Calculated properties

* Al<sub>2</sub>LaSb<sub>2</sub> (P-3m1): DFT-r2SCAN resistivity times mean free path, ρλ (along c) 23.69 10⁻¹⁶ Ω m²
* In<sub>3</sub>Pt<sub>2</sub> (P-3m1): DFT-PBEsol resistivity times mean free path, ρλ (along c) 28.03 10⁻¹⁶ Ω m²
* NaZnSb (P4/nmm), +1% biaxial strain in the (001) plane: DFT-PBEsol resistivity times mean free path, ρλ (along c) 293.2 10⁻¹⁶ Ω m², energy relative to the unstrained cell 1.171 meV/atom, mean in-plane stress, positive in tension 0.691 GPa
* WVTaC<sub>2</sub> (R3m), keeping the HfVWC<sub>2</sub> lattice: DFT-PBEsol resistivity times mean free path, ρλ (along c) 6.780 10⁻¹⁶ Ω m²
* Ga<sub>3</sub>Ni<sub>2</sub> (P-3m1), +2% equibiaxial strain in (0001): DFT-PBEsol resistivity times mean free path, ρλ (along c) 17.95 10⁻¹⁶ Ω m², mean in-plane stress, positive in tension 5.109 GPa
* CoAl4 (I4/m): DFT-PBEsol resistivity times mean free path, ρλ (along c) 8.543 10⁻¹⁶ Ω m²
* Be (P63/mmc): DFT-PBEsol resistivity times mean free path, ρλ (along c) 25.23 10⁻¹⁶ Ω m²
* Pd<sub>2</sub>CaSi<sub>2</sub> (I4/mmm): DFT-PBEsol resistivity times mean free path, ρλ (along c) 11.71 10⁻¹⁶ Ω m²
* L12 InAg<sub>3</sub>, -1% equibiaxial strain in (001): DFT-PBEsol resistivity times mean free path, ρλ (along c) 9.245 10⁻¹⁶ Ω m²
* AlB2-type zirconium boride: DFT-PBEsol resistivity times mean free path, ρλ (along c) 24.87 10⁻¹⁶ Ω m²
* TiWMoC2 (R3m): DFT-r2SCAN resistivity times mean free path, ρλ (along c) 8.369 10⁻¹⁶ Ω m²
* ZnNa<sub>2</sub> (I4/mcm): DFT-r2SCAN resistivity times mean free path, ρλ (along c) 9.567 10⁻¹⁶ Ω m²
* Cu<sub>2</sub>TaTi (P-6m2): DFT-PBEsol resistivity times mean free path, ρλ (along c) 8.994 10⁻¹⁶ Ω m²
* SnPtO<sub>2</sub> (R-3m), keeping the PtCoO<sub>2</sub> lattice: DFT-PBEsol resistivity times mean free path, ρλ (along c) 15.71 10⁻¹⁶ Ω m²
* Ru<sub>2</sub>LaGe<sub>2</sub> (I4/mmm): DFT-PBEsol resistivity times mean free path, ρλ (along c) 9.505 10⁻¹⁶ Ω m²
* Rh<sub>2</sub>BaP<sub>2</sub> (I4/mmm): DFT-r2SCAN resistivity times mean free path, ρλ (along c) 17.96 10⁻¹⁶ Ω m²
* β-lithium aluminide (Fd-3m), -3% strain applied along the [111] axis: DFT-PBEsol resistivity times mean free path, ρλ (along c) 53.74 10⁻¹⁶ Ω m², energy relative to the unstrained cell 5.355 meV/atom, uniaxial stress, positive in tension -4.052 GPa
* rock-salt titanium(IV) carbide, -1.6% equibiaxial strain in (001): DFT-r2SCAN resistivity times mean free path, ρλ (along c) 24.16 10⁻¹⁶ Ω m², energy relative to the unstrained cell 10.03 meV/atom, mean in-plane stress, positive in tension -10.36 GPa
* WNbCN (P3m1): DFT-r2SCAN resistivity times mean free path, ρλ (along c) 74.42 10⁻¹⁶ Ω m²
* AuIn2Sn (P-6m2), on the lattice of AuAg2Sn: DFT-r2SCAN resistivity times mean free path, ρλ (along c) 7.524 10⁻¹⁶ Ω m²
* hexagonal close-packed rhenium, pressure: 10 GPa: DFT-r2SCAN resistivity times mean free path, ρλ (along c) 4.491 10⁻¹⁶ Ω m²
* NbZr<sub>2</sub>CN<sub>2</sub> (P-3m1): DFT-r2SCAN resistivity times mean free path, ρλ (along c) 12.57 10⁻¹⁶ Ω m²
* CaRu2P2 (I4/mmm): DFT-PBEsol resistivity times mean free path, ρλ (along c) 13.51 10⁻¹⁶ Ω m²
* CoSn<sub>2</sub> (I4/mcm): DFT-r2SCAN resistivity times mean free path, ρλ (along c) 20.08 10⁻¹⁶ Ω m²